Mg2Zn2S3Se in R3m; r2SCAN; heat of formation -1.28 eV/atom